Task: estimate the DFT-PBEsol result for Pd [Fm-3m].
Answer: unit cell volume 58.19 Å³ and number of atoms in the cell 4